Simulation summary

1. orthorhombic SnCa2S4 (Pbam, no. 55): r2SCAN shifted to the HSE06 gap calculated absorption threshold measured from the band-gap energy 0.51 eV, optical absorption edge at 10 μm⁻¹ (direct transitions only) 3.02 eV, direct optical absorption coefficient α at λ = 589 nm 0.054 per μm, η_max of an ideal 0.5 μm thick solar cell (direct transitions only) 13.3 %
2. orthorhombic Rb2NpO6 (Immm, no. 71): r2SCAN shifted to the HSE06 gap calculated absorption threshold measured from the band-gap energy 0.03 eV, optical absorption edge at 10 μm⁻¹ (direct transitions only) 4.06 eV, direct optical absorption coefficient α at λ = 589 nm 0.00 per μm, η_max of an ideal 0.5 μm thick solar cell (direct transitions only) 3.2 %
3. Zr2NiRuBi2 (I-42d): r2SCAN shifted to the HSE06 gap calculated absorption threshold measured from the band-gap energy 0.70 eV, optical absorption edge at 10 μm⁻¹ (direct transitions only) 1.70 eV, direct optical absorption coefficient α at λ = 589 nm 30 per μm, η_max of an ideal 0.5 μm thick solar cell (direct transitions only) 13.5 %
4. monoclinic InAcO2Se (P21/m, no. 11): r2SCAN shifted to the HSE06 gap calculated absorption threshold measured from the band-gap energy 0.30 eV, optical absorption edge at 10 μm⁻¹ (direct transitions only) 4.08 eV, direct optical absorption coefficient α at λ = 589 nm 0.00 per μm, η_max of an ideal 0.5 μm thick solar cell (direct transitions only) 6.2 %
5. orthorhombic NpHgSr2S5 (Cmc21, no. 36): r2SCAN+rVV10 shifted to the HSE06 gap calculated absorption threshold measured from the band-gap energy 0.50 eV, optical absorption edge at 10 μm⁻¹ (direct transitions only) 3.17 eV, direct optical absorption coefficient α at λ = 589 nm 0.00 per μm, η_max of an ideal 0.5 μm thick solar cell (direct transitions only) 11.9 %
6. C12H13Cl3N4O (P-1): r2SCAN+rVV10 shifted to the HSE06 gap calculated absorption threshold measured from the band-gap energy 0.22 eV, optical absorption edge at 10 μm⁻¹ (direct transitions only) 2.81 eV, direct optical absorption coefficient α at λ = 589 nm 0.00 per μm, η_max of an ideal 0.5 μm thick solar cell (direct transitions only) 5.5 %
7. tetragonal KCsGeBr4 (I4mm, no. 107): r2SCAN+rVV10 shifted to the HSE06 gap calculated absorption threshold measured from the band-gap energy 0.00 eV, direct optical absorption coefficient α at λ = 589 nm 11 per μm, η_max of an ideal 0.5 μm thick solar cell (direct transitions only) 29.3 %
8. triclinic C18H16O4S2 (P-1, no. 2): r2SCAN+rVV10 shifted to the HSE06 gap calculated absorption threshold measured from the band-gap energy 0.16 eV, optical absorption edge at 10 μm⁻¹ (direct transitions only) 2.16 eV, η_max of an ideal 0.5 μm thick solar cell (direct transitions only) 18.6 %
9. monoclinic molybdenum trioxide (Pc, no. 7): r2SCAN+rVV10 shifted to the HSE06 gap calculated absorption threshold measured from the band-gap energy 0.99 eV, optical absorption edge at 10 μm⁻¹ (direct transitions only) 3.96 eV, direct optical absorption coefficient α at λ = 589 nm 0.00 per μm, η_max of an ideal 0.5 μm thick solar cell (direct transitions only) 3.6 %
10. Sr2BiGaS5 (Cmc21): r2SCAN+rVV10 shifted to the HSE06 gap calculated absorption threshold measured from the band-gap energy 0.44 eV, optical absorption edge at 10 μm⁻¹ (direct transitions only) 3.61 eV, direct optical absorption coefficient α at λ = 589 nm 0.00 per μm, η_max of an ideal 0.5 μm thick solar cell (direct transitions only) 6.9 %
11. InGaN2 (Pmc21): r2SCAN shifted to the HSE06 gap calculated absorption threshold measured from the band-gap energy 0.09 eV, optical absorption edge at 10 μm⁻¹ (direct transitions only) 2.80 eV, direct optical absorption coefficient α at λ = 589 nm 6.2 per μm, η_max of an ideal 0.5 μm thick solar cell (direct transitions only) 28.1 %
12. YBi3Te6 (P21/m): r2SCAN shifted to the HSE06 gap + SOC calculated absorption threshold measured from the band-gap energy 0.19 eV, optical absorption edge at 10 μm⁻¹ (direct transitions only) 1.07 eV, direct optical absorption coefficient α at λ = 589 nm 49 per μm, η_max of an ideal 0.5 μm thick solar cell (direct transitions only) 2.6 %
13. triclinic C18H16O6 (P-1, no. 2): r2SCAN+rVV10 shifted to the HSE06 gap calculated absorption threshold measured from the band-gap energy 0.84 eV, optical absorption edge at 10 μm⁻¹ (direct transitions only) 3.02 eV, direct optical absorption coefficient α at λ = 589 nm 0.00 per μm, η_max of an ideal 0.5 μm thick solar cell (direct transitions only) 5.5 %
14. rhombohedral PtBi2SrO6 (R3, no. 146): r2SCAN shifted to the HSE06 gap calculated absorption threshold measured from the band-gap energy 0.07 eV, optical absorption edge at 10 μm⁻¹ (direct transitions only) 3.20 eV, direct optical absorption coefficient α at λ = 589 nm 0.00 per μm, η_max of an ideal 0.5 μm thick solar cell (direct transitions only) 8.9 %
15. rhombohedral ZrHf3Se8 (R-3m, no. 166): r2SCAN+rVV10 shifted to the HSE06 gap calculated absorption threshold measured from the band-gap energy 1.01 eV, optical absorption edge at 10 μm⁻¹ (direct transitions only) 2.15 eV, direct optical absorption coefficient α at λ = 589 nm 7.6 per μm, η_max of an ideal 0.5 μm thick solar cell (direct transitions only) 13.6 %
16. monoclinic LuB12H12 (C2/c, no. 15): r2SCAN shifted to the HSE06 gap calculated absorption threshold measured from the band-gap energy 0.25 eV, optical absorption edge at 10 μm⁻¹ (direct transitions only) 2.62 eV, direct optical absorption coefficient α at λ = 589 nm 5.7 per μm, η_max of an ideal 0.5 μm thick solar cell (direct transitions only) 23.4 %